Calculated properties

crystal	space group	method	volume of the unit cell (hexagonal axes, 12 atoms) [Å³]
HoSe2Tl	R-3m, no. 166	DFT (PBEsol)	330.1